DFT results

ZnCdPbF6 (P-31c) was studied in r²SCAN, where its calculated band gap Eg equals 4.10 eV.

Nd2Fe2O3Se2 (I4/mmm) was studied in r²SCAN, where its heat of formation equals -2.21 eV per atom.